Calculated properties

| formula | symmetry | theory | result |
|---|---|---|---|
| AcRhIn5 | P4/mmm | r2SCAN | cell volume 177.9 Å³; number of formula units Z 1 |
| AgSn | P63/mmc | r2SCAN | cell volume (4 atoms) 92.48 Å³; volume per atom 23.12 Å³ |
| CdZn4S4Se | I-4m2 | Stillinger-Weber (force field) | cell volume (20 atoms) 428.1 Å³ |
| SrCaC2O6 | Pmc21 | PBE | cell volume 256.2 Å³; number of formula units Z 2 |
| Al3BN2P2 | P3m1 | r2SCAN+D3(BJ)-ATM | cell volume (Z = 1) 104.1 Å³ |
| Cd4Hg2STe5 | P3m1 | HSE06 | cell volume (Z = 1) 404.2 Å³ |
| Co3SiGe2 | P-3m1 | PBEsol | cell volume (6 atoms) 68.85 Å³ |
| Mo2BP | P6_3/mmc | revTPSS | cell volume (8 atoms) 101.6 Å³ |
| C12H4F4Cl2O2 | P-1 | HSE06+D3 | cell volume 310.3 Å³; number of atoms in the cell 24 |
| MgCoSn2V3(PO4)6 | P1 | r2SCAN+U | cell volume 469.9 Å³; number of formula units Z 1; volume per atom 12.70 Å³ |
| InAsSe3 | P63mc | r2SCAN+rVV10 | cell volume (Z = 2) 265.2 Å³; volume per atom 26.52 Å³ |
| LaH | P6_3/mmc | MACE-MPA-0 (machine-learned potential) | cell volume 72.23 Å³; number of atoms in the cell 4 |
| Hf10PdPt | C2/m | r2SCAN+SOC | cell volume (24 atoms) 495.5 Å³; volume per atom 20.65 Å³ |
| Y5SiSe4 | I4/m | r2SCAN | cell volume 485.2 Å³; number of formula units Z 2 |
| Cu3AsTe4 | Pmn2_1 | r2SCAN | cell volume 422.7 Å³; number of formula units Z 2; volume per atom 26.42 Å³ |
| cubic GeSe | - | PBEsol | cell volume 171.4 Å³; number of atoms in the cell 8 |